Simulation summary

formula  symmetry  method  result
Rb2AgNiF6  No. 225  PBEsol+DMFT  electronic specific-heat coefficient γ 43.90 mJ/(mol K²)
Y3Au2Ga  P4/mmm  r²SCAN  distance to the convex hull 61 meV/atom; E_coh 4.51 eV atom⁻¹; DOS at the Fermi level 0.53 per eV per atom; Sommerfeld parameter γ from the bare DOS at EF 7.50 mJ/(mol K²); D_calc 8.80 g/cm3; ΔEf with SOC -0.849 eV atom⁻¹